Simulation summary

We ran r2SCAN+rVV10 on AgAuRu2Se5 (silver gold ruthenium selenide) [P21/c, No. 14] and found that its magnetic moment is 0.00 μB per formula unit.